| Formula | Space group | System | Theory | Lattice component of thermal conductivity (κl) [W m-1 K-1] | Lattice contribution to thermal conductivity in the isotopically pure limit [W m-1 K-1] | Polycrystalline lattice thermal conductivity (100 nm grain size) [W m-1 K-1] | Lattice thermal diffusivity (D_lat) [mm²/s] | Isochoric heat capacity Cv [MJ/(m³ K)] | Heat-capacity-weighted anharmonic linewidth-to-frequency ratio in percent |
|---|---|---|---|---|---|---|---|---|---|
| CaMg2Al2N4 | Cm | at 600 K | DFT (r2SCAN) | 6.3 | 6.4 | 5.0 | 2.0 | 3.13 | 2.3 |
| barium hypomanganate | R-3m, no. 166 | at 300 K | r2SCAN+U | 0.99 | 0.99 | 0.91 | 0.47 | 2.12 | 7.2 |